Task: estimate the GGA-PBEsol result for Ti4TaN4 [I4/m].
Answer: cell volume V (Z = 2) 187.9 Å³

Task: estimate the MACE-MPA-0 (machine-learned potential) result for Ti5V3Cr16 [P-43m].
Answer: cell volume V 317.0 Å³ and number of formula units Z 1

Task: estimate the MACE-MPA-0 (machine-learned potential) result for HfRuB [P-62m].
Answer: cell volume V (9 atoms) 118.9 Å³

Task: estimate the DFT-LDA result for Br<sub>2</sub>Ca [R-3m, No. 166].
Answer: cell volume V (hexagonal axes) 269.4 Å³ and number of formula units Z 3

Task: estimate the GFN1-xTB (tight binding) result for Al<sub>7</sub>As<sub>3</sub>Bi<sub>2</sub>P<sub>2</sub> [R3m, No. 160].
Answer: cell volume V (hexagonal axes, 42 atoms) 1058 Å³

Q: What does non-SCC DFTB (tight binding) give for low cristobalite (O<sub>2</sub>Si)?
A: The cell volume V (12 atoms) is 162.3 Å³.

Task: estimate the vdW-DF-cx result for In2PSb [Cm].
Answer: cell volume V 488.9 Å³ and number of atoms in the cell 16

Q: What does r²SCAN give for Pb2Ca2SbBiSe [I4mm]?
A: The cell volume V (Z = 2) is 478.8 Å³.

Task: estimate the EAM (force field) result for CoNiPd<sub>2</sub> [P-6m2, No. 187].
Answer: cell volume V 52.92 Å³, number of formula units Z 1 and volume per atom 13.23 Å³

Task: estimate the GGA-PBE result for Ti2N2O [Cc].
Answer: cell volume V (Z = 4) 212.9 Å³ and volume per atom 10.65 Å³

Task: estimate the r²SCAN result for AlGaO<sub>3</sub> [R32, No. 155].
Answer: cell volume V (hexagonal axes) 272.1 Å³ and number of atoms in the cell 30

Task: estimate the r2SCAN+rVV10 result for Cl<sub>5</sub>Rb<sub>2</sub>Sc [P4/mmm, No. 123].
Answer: cell volume V (Z = 1) 251.6 Å³

Q: What does r²SCAN give for TlBiCr2O8 [P-3]?
A: The cell volume V is 204.8 Å³ and the number of formula units Z is 1.

Q: What does vdW-DF3-opt2 give for ZnAl2O4 spinel [Fd-3m]?
A: The cell volume V (56 atoms) is 535.4 Å³ and the volume per atom is 9.560 Å³.

Task: estimate the MACE-MPA-0 (machine-learned potential) result for AlCu<sub>2</sub>GaO<sub>4</sub> [P-3m1, No. 164].
Answer: cell volume V 86.90 Å³ and number of formula units Z 1

Q: What does GGA-PBEsol give for PtRh [Pmmn, No. 59]?
A: The cell volume V (Z = 2) is 57.07 Å³.

Task: estimate the PBE+D3(BJ) result for Cd<sub>3</sub>Na<sub>2</sub>Te<sub>4</sub> [P-43m, No. 215].
Answer: cell volume V (9 atoms) 297.3 Å³

Q: What does r²SCAN give for AlO<sub>5</sub>SbSr<sub>2</sub> [Pbcm, No. 57]?
A: The cell volume V (36 atoms) is 505.1 Å³ and the volume per atom is 14.03 Å³.

Q: What does BEEF-vdW give for CuNbO<sub>6</sub>V [P1, No. 1]?
A: The cell volume V is 128.8 Å³, the number of formula units Z is 1 and the volume per atom is 14.31 Å³.

Q: What does MACE-MPA-0 (machine-learned potential) give for AgAu<sub>3</sub>Sb<sub>4</sub>Sn<sub>4</sub> [P-43m, No. 215]?
A: The cell volume V (12 atoms) is 324.6 Å³ and the volume per atom is 27.05 Å³.

Q: What does MACE-MPA-0 (machine-learned potential) give for GaInSe<sub>3</sub> [P6<sub>3</sub>/mmc, No. 194]?
A: The cell volume V (Z = 2) is 255.9 Å³.

Task: estimate the r²SCAN result for calcite-type TiBO3 [R-3c].
Answer: cell volume V (hexagonal axes) 280.2 Å³ and number of atoms in the cell 30

Task: estimate the GGA-PBEsol result for MgGa2Te4 [P-42m].
Answer: cell volume V 219.9 Å³, number of formula units Z 1 and volume per atom 31.41 Å³

Q: What does HSE give for Ag<sub>2</sub>Ga<sub>3</sub>SnZr<sub>2</sub> [Fmmm, No. 69]?
A: The cell volume V (32 atoms) is 591.5 Å³.